{"compound": "In2AlPSb2", "space_group": "Cm", "method": "PET-OMAD-S (machine-learned potential)", "volume of the unit cell [Å³]": 351.4, "number of atoms in the cell": 12}